FeIn2Si (P6_3/mmc, No. 194) by r2SCAN meta-GGA (remark: doubtful: it relaxed to a cell whose proportions differ from the given one's by over 8%) => volume of the unit cell 157.4 Å³, number of formula units Z 2
MoW (Cmmm, No. 65) by DFT-LDA => volume of the unit cell 61.33 Å³, number of atoms in the cell 4